* HfMnB4 in P6/mmm: r2SCAN C11 594 GPa, C12 76.4 GPa, C13 104 GPa, C33 348 GPa, C44 184 GPa